Simulation summary

NaAu4Zn2 (I4/mmm, #139) / r²SCAN / total magnetic moment: 0.00 μB/formula unit
Sr6NbO8 (Fm-3m, #225) / r²SCAN / magnetic moment: 0.00 μB/formula unit
Cd2As3Cl (C2/c, #15) / r2SCAN+rVV10 / total spin moment: 0.00 μB per formula unit
FeCoZn (P3m1, #156) / r²SCAN (remark: another spin order may be lower) / total spin moment per formula unit: 4.01 μB